Calculated properties

compound & symmetry & method & result \\
\hline
orthorhombic silver thallium sulfide (AgTlS$_{2}$) & Amm2 & r²SCAN & unit cell volume 827.2 Å³; number of formula units Z 8; volume per atom 25.85 Å³ \\
cubic AlB$_{3}$N$_{4}$ & P-43m & MACE-MPA-0 (machine-learned potential) & unit cell volume (Z = 1) 56.41 Å³ \\
Zn2P2S6 & C2/m & optB86b-vdW & unit cell volume (Z = 2) 396.6 Å³ \\
hexagonal potassium scandium oxide (KScO$_{2}$) & P6$_{3}$/mmc & LDA & unit cell volume (Z = 2) 102.8 Å³ \\
hexagonal AsCa$_{4}$O$_{3}$Rb & P-6m2 & MACE-MPA-0 (machine-learned potential) & unit cell volume 224.7 Å³; number of formula units Z 1 \\
Gd2Cu2GeSn & P-6m2 & HSE & unit cell volume 127.4 Å³; number of formula units Z 1; volume per atom 21.23 Å³ \\
triclinic O$_{6}$SbTaTi & P-1 & r²SCAN & unit cell volume 221.2 Å³; number of formula units Z 2 \\
YSb & P63/mmc & TM & unit cell volume 114.3 Å³; number of formula units Z 2 \\
Nb2MoGe2 & P4/mbm & PET-OMat-S (machine-learned potential) & unit cell volume 165.3 Å³; number of atoms in the cell 10 \\
orthorhombic hafnium manganese phosphide (HfMnP) & Pnma & r²SCAN & unit cell volume 171.7 Å³; number of atoms in the cell 12; volume per atom 14.31 Å³ \\
trigonal tantalum tungsten chromium nitride (TaWCrN$_{3}$) & P3m1 & MACE-MPA-0 (machine-learned potential) & unit cell volume (Z = 1) 59.33 Å³ \\
rhombohedral zirconium nitride (Zr$_{3}$N$_{4}$) & R-3m & PET-OMat-S (machine-learned potential) & unit cell volume (hexagonal axes) 260.8 Å³; number of atoms in the cell 21; volume per atom 12.42 Å³ \\